Simulation summary

Compound, Symmetry, Method, "Best power factor with electrons, as a mean over directions, by a model fitted to full matrix elements [μW/(cm K²)]"
ZnSnAsP, I2_12_12_1, "a model fitted to full electron-phonon transport (PBEsol, on bands fitted to HSE06's)", 28